DFT results

compound & symmetry & method & result \\
\hline
InGa3Te4 & P3m1 & r2SCAN+D3(BJ) & cell volume 253.4 Å³; number of atoms in the cell 8; volume per atom 31.67 Å³ \\
AlAs4In4Sb & R3m & HSE06 hybrid DFT & conventional cell volume (hexagonal axes) 858.8 Å³; number of formula units Z 3; volume per atom 28.63 Å³ \\
Si26Tl3 & R3m & r2SCAN+rVV10 & unit cell volume (hexagonal axes, Z = 3) 1851 Å³ \\
CaLiN & P42/mmc & HSE06 hybrid DFT & unit cell volume (Z = 2) 91.44 Å³; volume per atom 15.24 Å³ \\